HSE06 hybrid DFT gives the (11-20) surface of delafossite CuGaO2 (space group R-3m) (ending in CuGaO2 over CuGaO2, from the bulk band edges) a surface electron affinity of 2.97 eV.